Formula, Space group, Method, Conventional cell volume (6 atoms) [Å³], Volume per atom [Å³]
tetragonal MgNaP, "P4/nmm, #129", r2SCAN+rVV10, 126.4, 21.07